{"compound": "TaV₂Al₄", "space_group": "No. 139", "method": "r²SCAN", "plasma frequency [eV]": 2.30, "√⟨v_F²⟩ [×10⁵ m/s]": 2.26, "ρ_0λ product [×10⁻¹⁶ Ω m²]": 23.9, "minimum plasma energy ħω_p [eV]": 1.99, "Drude plasma energy (maximum over directions) [eV]": 2.44, "electrical resistivity times electron mean free path (ρ·λ) for transport along the best axis [×10⁻¹⁶ Ω m²]": 21.9}
{"compound": "HfTa₂VC₃", "space_group": "No. 160", "method": "SevenNet-0 (machine-learned potential)", "bulk elastic modulus [GPa]": 231}
{"compound": "Ga₆AlSn", "space_group": "No. 123", "method": "r²SCAN", "ε_2^inter(3 eV)": 6.2, "ε_2^inter(5 eV)": 1.1}
{"compound": "In₀.₂₅Ga₀.₇₅As₀.₈₁₂₅P₀.₁₈₇₅/Al₀.₅₆₂₅In₀.₄₃₇₅P interface, (001) orientation, at the in-plane lattice constant of GaAs", "method": "HSE06 + spin-orbit coupling", "E_v(In0.25Ga0.75As0.8125P0.1875) - E_v(Al0.5625In0.4375P) [eV]": 0.790, "computed band gap of In₀.₂₅Ga₀.₇₅As₀.₈₁₂₅P₀.₁₈₇₅ [eV]": 1.17}